Y2ZnTiO6 in P21/c by r²SCAN → E above hull 24 meV/atom, E_coh 6.44 eV per atom, theoretical density 5.65 g/cm^3
TlCdClF2 in P4mm by r²SCAN+rVV10 → E above hull 62 meV/atom, E_coh 3.30 eV per atom, theoretical density 6.27 g/cm^3, E_form (SOC) -1.902 eV per atom
Li3HoEr2Te6 in C2/m by r²SCAN+rVV10 (remark: 4f levels left out) → E above hull 0.0 meV/atom, theoretical density 6.38 g/cm^3, E_form (SOC) -1.499 eV per atom
Mg2SnI6 in C2/m by r²SCAN+rVV10 → E above hull 12 meV/atom, E_coh 2.73 eV per atom, theoretical density 4.66 g/cm^3, E_form (SOC) -0.958 eV per atom